Formula, Space group, System, Method, r2SCAN+G0W0 band gap with SOC [eV], Splitting between majority- and minority-spin CBMs in r²SCAN-based G0W0 with spin-orbit interaction [eV], "Energy of the lowest unoccupied d level above the conduction band minimum (G0W0 on r2SCAN, with SOC) [eV]"
MgVO3, Cmcm, start: r²SCAN, spin-polarised G0W0 from r2SCAN (with r2SCAN+U's spin-orbit coupling added), 3.59, 0.00, 0.00